When Rb$_2$GaPuBr$_6$ (space group #14) is calculated with r2SCAN+U, the energy above the ground-state hull is 55 meV atom⁻¹ and the mass density is 4.28 g/cm³.

When orthorhombic CsPuTe3Zn (space group Cmcm) is calculated with r2SCAN+rVV10, the energy above the ground-state hull is 0.0 meV atom⁻¹, the atomization energy per atom is 3.46 eV atom⁻¹, the mass density is 6.23 g/cm³ and the formation energy with SOC is -1.159 eV atom⁻¹.

When KLiIBr (space group #156) is calculated with r2SCAN+rVV10, the energy above the ground-state hull is 77 meV atom⁻¹, the atomization energy per atom is 3.01 eV atom⁻¹, the mass density is 3.01 g/cm³ and the formation energy with SOC is -1.629 eV atom⁻¹.

When C$_7$H$_2$Cl$_3$N (space group #14) is calculated with r2SCAN+rVV10, the energy above the ground-state hull is 345 meV atom⁻¹, the atomization energy per atom is 5.08 eV atom⁻¹ and the mass density is 1.77 g/cm³.

When Cs$_2$Dy$_2$HfS$_6$ (space group #12) is calculated with r2SCAN+rVV10 (remark: 4f levels left out), the energy above the ground-state hull is 0.0 meV atom⁻¹, the mass density is 4.96 g/cm³ and the formation energy with SOC is -2.095 eV atom⁻¹.

We ran r2SCAN+rVV10 on AgIn2AsTe2 (space group I-4m2) and found that its energy above the ground-state hull is 12 meV atom⁻¹, its atomization energy per atom is 3.08 eV atom⁻¹, its mass density is 5.85 g/cm³ and its formation energy with SOC is -0.322 eV atom⁻¹.

When monoclinic AlLa2MnS6 (space group P21/c) is calculated with r2SCAN, the energy above the ground-state hull is 52 meV atom⁻¹, the atomization energy per atom is 5.03 eV atom⁻¹ and the mass density is 4.34 g/cm³.

We ran r2SCAN+rVV10 on tetragonal Rb2S4U (space group I4/mmm) and found that its energy above the ground-state hull is 25 meV atom⁻¹, its atomization energy per atom is 4.34 eV atom⁻¹, its mass density is 4.11 g/cm³ and its formation energy with SOC is -1.504 eV atom⁻¹.

We ran r2SCAN+U on Mn6(PO4)4·H2O (space group Cc) and found that its energy above the ground-state hull is 0.0 meV atom⁻¹ and its mass density is 3.63 g/cm³.

When Tl$_2$PbTa$_2$O$_7$ (space group #139) is calculated with r2SCAN, the energy above the ground-state hull is 20 meV atom⁻¹, the atomization energy per atom is 5.83 eV atom⁻¹, the mass density is 9.86 g/cm³ and the formation energy with SOC is -2.199 eV atom⁻¹.

When Sr2As6O11 (space group P1) is calculated with r2SCAN, the energy above the ground-state hull is 5 meV atom⁻¹, the atomization energy per atom is 4.52 eV atom⁻¹ and the mass density is 4.42 g/cm³.

We ran r2SCAN+U on BaSrBiFeO$_6$ (space group #216) and found that its energy above the ground-state hull is 21 meV atom⁻¹, its mass density is 7.08 g/cm³ and its formation energy with SOC is -2.114 eV atom⁻¹.

When Rb$_2$Ho$_2$NpSe$_6$ (space group #12) is calculated with r2SCAN+rVV10 (remark: 4f levels left out), the energy above the ground-state hull is 10 meV atom⁻¹, the mass density is 5.66 g/cm³ and the total magnetic moment μ$_{tot}$ excluding 4f electrons is 0.00 μB per formula unit.

When KAuP$_2$ (space group #15) is calculated with r2SCAN, the energy above the ground-state hull is 12 meV atom⁻¹, the atomization energy per atom is 3.21 eV atom⁻¹, the mass density is 5.11 g/cm³ and the formation energy with SOC is -0.445 eV atom⁻¹.

When Sr$_2$MgPaS$_5$ (space group #36) is calculated with r2SCAN, the energy above the ground-state hull is 40 meV atom⁻¹, the atomization energy per atom is 5.02 eV atom⁻¹, the mass density is 4.39 g/cm³ and the formation energy with SOC is -2.081 eV atom⁻¹.

We ran r2SCAN+rVV10 on C$_{34}$H$_{28}$N$_4$ (space group #12) and found that its energy above the ground-state hull is 189 meV atom⁻¹, its atomization energy per atom is 5.23 eV atom⁻¹ and its mass density is 1.29 g/cm³.

When NaPdF4 (space group P21/c) is calculated with r2SCAN, the energy above the ground-state hull is 11 meV atom⁻¹, the atomization energy per atom is 3.48 eV atom⁻¹ and the mass density is 4.19 g/cm³.

We ran r2SCAN+rVV10 on BaMgTe$_2$ (space group #62) and found that its energy above the ground-state hull is 37 meV atom⁻¹, its atomization energy per atom is 3.80 eV atom⁻¹, its mass density is 4.98 g/cm³ and its formation energy with SOC is -1.532 eV atom⁻¹.

We ran r2SCAN+rVV10 on MgMnSb2S4Br2 (space group C2/m) and found that its energy above the ground-state hull is 0.0 meV atom⁻¹, its atomization energy per atom is 3.53 eV atom⁻¹, its mass density is 4.41 g/cm³ and its formation energy with SOC is -0.909 eV atom⁻¹.

When Mn2PdCl8 (space group C2/m) is calculated with r2SCAN+U+rVV10, the energy above the ground-state hull is 135 meV atom⁻¹ and the mass density is 2.90 g/cm³.

When C$_{12}$H$_8$FeMoN$_2$O$_4$ (space group #11) is calculated with r2SCAN+rVV10, the energy above the ground-state hull is 173 meV atom⁻¹, the atomization energy per atom is 5.50 eV atom⁻¹ and the mass density is 2.30 g/cm³.

When Cs$_2$ZrMo$_3$O$_{12}$ (space group #15) is calculated with r2SCAN, the energy above the ground-state hull is 0.0 meV atom⁻¹, the atomization energy per atom is 5.70 eV atom⁻¹ and the mass density is 3.92 g/cm³.

We ran r2SCAN on TiRuTe (space group #216) and found that its energy above the ground-state hull is 40 meV atom⁻¹, its atomization energy per atom is 5.10 eV atom⁻¹, its mass density is 8.08 g/cm³ and its formation energy with SOC is -0.674 eV atom⁻¹.

We ran r2SCAN+rVV10 on Hg$_2$PdBr$_8$ (space group #12) and found that its energy above the ground-state hull is 44 meV atom⁻¹, its atomization energy per atom is 2.00 eV atom⁻¹, its mass density is 5.77 g/cm³ and its formation energy with SOC is -0.378 eV atom⁻¹.